DFT results

Compound & Symmetry & Case & Functional & Remark & Result \\
\hline
tetragonal Y$_2$RuPt & P4/mmm & - & DFT (r2SCAN) & - & colour CIELAB (L*) 78; colour CIELAB (a*) -1; colour CIELAB (b*) 9; colour CIELAB (C*) 9 \\
Yb2Ni12P7 & P-6 & - & DFT (r2SCAN) & - & shear modulus 69.1 GPa; Young's modulus 184 GPa; Poisson ratio 0.33; density 8.29 g/cm³; hydrostatic bulk modulus 178 GPa; universal anisotropy index 0.08 \\
MgAu4Zn5 & C2/m & - & DFT (r2SCAN) & - & nearest neighbours (Au–Zn) 2.56 Å; nearest neighbours (Mg–Zn) 2.79 Å \\
hexagonal Sc3In & P63/mmc & - & hybrid DFT (HSE06) & - & lowest optical phonon at the zone centre (negative if imaginary) 94.08 cm⁻¹ \\
rhombohedral Sc$_3$TaAl$_8$ & R3m & - & DFT (r2SCAN) & - & reflectance (450 nm) 58 %; reflectance (550 nm) 60 %; reflectance (633 nm) 61 %; reflectance (650 nm) 61 % \\
orthorhombic Na$_2$MgCl$_4$ & Pbam & calculated at 300 K & DFT (r2SCAN) & - & frequency below which heat is carried in 100 nm grains (50%) 68 cm-1; frequency below which heat is carried in 100 nm grains (90%) 198 cm-1 \\
Sr2InTaO6 & P21/c & - & DFT (r2SCAN) & - & bulk modulus 161 GPa \\
CaBi2 & P21/m & on the lattice of CaSb2 & hybrid DFT (HSE06) & doubtful: a control may not isolate what it is meant to, or may not be quite as described & density of states within about 0.2 eV of the Fermi level 0.264 states/eV per atom \\
trigonal TiSnTe$_4$ & P3m1 & -1.5% isotropic strain within the (0001) plane & rVV10 & without LO-TO splitting & top optical phonon 225 cm-1 \\
monoclinic RaPb$_5$S$_6$ & C2/m & - & r²SCAN shifted to the HSE06 gap + spin-orbit coupling & - & calculated onset above band gap 0.20 eV; onset of direct absorption at 10 per μm 1.78 eV; direct absorption at 589 nm 19 per μm; efficiency of an ideal solar cell 0.5 μm thick by direct absorption 28.1 % \\
trigonal magnesium orthosilicate & P-3m1 & - & DFT (r2SCAN) & - & electron density of states mass 0.42 m_e; effective density of conduction states at 300 K 6.9e+18 per cm³; distance to the next conduction band 3.38 eV; hole mass 4.4 m_e; hole density of states mass 4.1 m_e; effective density of valence states at 300 K 2.1e+20 per cm³ \\
4H-silicon carbide & P6$_3$mc & Er replacing C, at (0, 0, 0.19), Wyckoff 2a & r²SCAN with HSE06 band edges & further charges may be stable & unpaired electrons outside 4f shells (charge +3) 0.00; unpaired electrons outside 4f shells (charge +2) 1; unpaired electrons outside 4f shells (charge +1) 0.00; unpaired electrons outside 4f shells (charge -1) 0.00 \\
tetragonal AuInSn & P4$_2$/mmc & - & DFT (r2SCAN) & - & states at Fermi level with spin-orbit coupling 0.36 per eV per atom \\
orthorhombic Mg$_2$Pt$_5$Ge & Pbam & - & DFT (r2SCAN) & - & interband ε2 (0.5 eV) 29; interband ε2 (0.75 eV) 42; interband ε2 (1 eV) 44; interband ε2 (1.25 eV) 52; interband ε2 (1.5 eV) 49; interband ε2 (2 eV) 35 \\
trigonal WTeSe & P-3m1 & calculated at 600 K & r²SCAN+rVV10 & - & frequency below which heat is carried in 100 nm grains (50%) 70 cm-1; frequency below which heat is carried in 100 nm grains (90%) 107 cm-1 \\
baddeleyite-type hafnium oxide & - & Mg–Ba complex (Mg$_{Hf}$–Ba$_{Hf}$) & hybrid DFT (HSE06) & the host may rearrange around Ba_Hf–Mg_Hf(-2) & net spin moment (charge -2) 0 μB \\
tetragonal Y$_4$HfZn$_5$ & P4/mmm & - & DFT (r2SCAN) & - & elastic constant (C11) 106 GPa; elastic constant (C12) 56.8 GPa; elastic constant (C13) 56.9 GPa; elastic constant (C33) 112 GPa; elastic constant (C44) 56.2 GPa; elastic constant (C66) 55.1 GPa \\
monoclinic C$_5$H$_6$BrNO$_4$S & P2$_1$/c & - & r²SCAN+rVV10 & - & quadrupole coupling size (S) 2.26 MHz; highest NQR line (S) 1.16 MHz; field gradient Vzz (Br) 80.0 ×10²¹ V/m²; field gradient's asymmetry (Br) 0.07; quadrupole coupling size (Br) 597 MHz; highest NQR line (Br) 299 MHz \\
tetragonal TaVMn$_2$ & P4/mmm & - & DFT (r2SCAN) & - & elastic constant (C11) 505 GPa; elastic constant (C12) 119 GPa; elastic constant (C13) 130 GPa; elastic constant (C33) 508 GPa; elastic constant (C44) 93.4 GPa; elastic constant (C66) 94.9 GPa \\
monoclinic TlMnGaSe$_3$ & P2$_1$/m & - & r²SCAN+rVV10 & - & mean Bader basin volume (Tl) 32.2 Å³; mean Bader basin volume (Mn) 13.3 Å³; mean Bader basin volume (Ga) 13.9 Å³; mean Bader basin volume (Se) 32.1 Å³ \\
trigonal BaLaNi$_2$P$_2$ & P-3m1 & - & DFT (r2SCAN) & - & colour CIELAB (L*) 66; colour CIELAB (a*) 2; colour CIELAB (b*) 6; colour CIELAB (C*) 6 \\
orthorhombic PtCu$_4$Au & Pmmm & - & DFT (r2SCAN) & - & energy of formation -0.1 eV/atom \\
tetragonal VCr$_4$Mn$_5$ & P4/mmm & - & r²SCAN + spin-orbit coupling & - & spin magnetisation 0.26 T \\
cubic Ba$_3$GeO$_5$ & P-43m & hole-type charge carriers & r²SCAN + spin-orbit coupling & - & highest power factor over relaxation time (300 K) 63 ×10¹⁰ W/(m K² s); highest power factor over relaxation time (600 K) 100 ×10¹⁰ W/(m K² s); highest power factor over relaxation time (900 K) 120 ×10¹⁰ W/(m K² s) \\